{"compound": "beta-trimagnesium diarsenide", "method": "PET-OMAD-S (machine-learned potential)", "cell volume V [Å³]": 104.9, "number of atoms in the cell": 5}
{"compound": "Li2B2S5", "space_group": "No. 63", "method": "r2SCAN+rVV10", "volume of the unit cell [Å³]": 690.5, "number of atoms in the cell": 36}
{"compound": "Be2CuGaSe4", "space_group": "No. 121", "method": "HSE06", "cell volume [Å³]": 311.3, "number of formula units Z": 2}
{"compound": "K3Bi2InS6", "space_group": "No. 160", "method": "r2SCAN+rVV10", "unit-cell volume (hexagonal axes) [Å³]": 974.9, "number of atoms in the cell": 36}